First-principles data

F5 Pd1 Tl2 in P4/mmm, tetragonal
functional: DFT-r2SCAN
DOS within ~0.2 eV of E_F: 0.068 states/eV per atom